Computed values

[r²SCAN] Al5C3N (P63/mmc): one-dimensional root-mean-square displacement of carbon at 0 K = 5.2 pm, one-dimensional root-mean-square displacement of carbon at 300 K = 6.3 pm, one-dimensional root-mean-square displacement of nitrogen at 0 K = 4.8 pm, one-dimensional root-mean-square displacement of nitrogen at 300 K = 5.9 pm, one-dimensional root-mean-square displacement of aluminum at 0 K = 4.6 pm, one-dimensional root-mean-square displacement of aluminum at 300 K = 6.6 pm
[r²SCAN] strontium magnesium antimonide (Sr2MgSb2) (Cmc21): one-dimensional root-mean-square displacement of magnesium at 0 K = 6.1 pm, one-dimensional root-mean-square displacement of magnesium at 300 K = 11.6 pm, one-dimensional root-mean-square displacement of strontium at 0 K = 4.7 pm, one-dimensional root-mean-square displacement of strontium at 300 K = 12.2 pm, one-dimensional root-mean-square displacement of antimony at 0 K = 4.1 pm, one-dimensional root-mean-square displacement of antimony at 300 K = 10.8 pm
[r²SCAN] wollastonite (CaSiO3) (P-1): one-dimensional root-mean-square displacement of oxygen at 0 K = 5.9 pm, one-dimensional root-mean-square displacement of oxygen at 300 K = 9.3 pm, one-dimensional root-mean-square displacement of silicon at 0 K = 4.1 pm, one-dimensional root-mean-square displacement of silicon at 300 K = 6.9 pm, one-dimensional root-mean-square displacement of calcium at 0 K = 4.7 pm, one-dimensional root-mean-square displacement of calcium at 300 K = 8.1 pm